Calculated properties

Ir1 Nb5 Rh4 in P4/mmm by GGA-PBEsol => unit cell volume (Z = 1) 153.8 Å³
C1 W1 Zr1 in P3m1 by PET-OMat-S (machine-learned potential) => unit-cell volume 43.38 Å³, number of formula units Z 1
Nb1 Ru1 Ta1 in I4mm by mBEEF => unit-cell volume 96.67 Å³, number of formula units Z 2
TcB6O12 in P-1 by r2SCAN+rVV10 => cell volume 191.0 Å³, number of formula units Z 1
O2 Sb1 Y2 in I4/mmm by SCAN+rVV10 => unit cell volume (10 atoms) 193.6 Å³, volume per atom 19.36 Å³
TiAl (titanium monoaluminide) in R-3m by MACE-MPA-0 (machine-learned potential) => cell volume (hexagonal axes) 99.82 Å³, number of atoms in the cell 6, volume per atom 16.64 Å³
ScInGaAl3P6 in P3 by LDA => unit cell volume 259.0 Å³, number of formula units Z 1
Cu1 Pt2 Ta1 in Pmmm by HISS+SOC => unit-cell volume 58.76 Å³, number of formula units Z 1, volume per atom 14.69 Å³
WOCl3 (tungsten(V) oxytrichloride) in Imm2 by r2SCAN+rVV10 => volume of the unit cell 447.8 Å³, number of formula units Z 4, volume per atom 22.39 Å³
Al4 O12 Sc1 Y3 in Pm by HSE => cell volume 198.7 Å³, number of formula units Z 1, volume per atom 9.933 Å³
Pd1 Ta8 in I4/mmm by MACE-MPA-0 (machine-learned potential) => volume of the unit cell (18 atoms) 324.2 Å³, volume per atom 18.01 Å³
Mn1 Ni1 Se2 in P-4m2 by SCAN+rVV10 (remark: doubtful: it relaxed to a cell whose proportions differ from the given one's by over 8%) => cell volume V 81.86 Å³, number of formula units Z 1
SnGe2 in Imma by GGA-PBEsol => volume of the unit cell 318.7 Å³, number of formula units Z 4
Ba1 Cu2 La1 O6 in P4/mmm by SevenNet-0 (machine-learned potential) => cell volume V (10 atoms) 121.7 Å³
H6 Mg2 Pb1 in P-31m by r²SCAN => volume of the unit cell 112.8 Å³, number of atoms in the cell 9
Cd1 Te2 Zn1 in R3m by bond-order (force field) => unit-cell volume (hexagonal axes) 368.1 Å³, number of formula units Z 3